Simulation summary

Task: estimate the r2SCAN+rVV10 result for Y2GaS2 [P4/nmm, tetragonal].
Answer: density 4.81 g/cm³, energy relative to the most stable decomposition products 104 meV per atom, E_coh per atom 5.40 eV per atom and total DOS at the Fermi energy 0.52 per eV per atom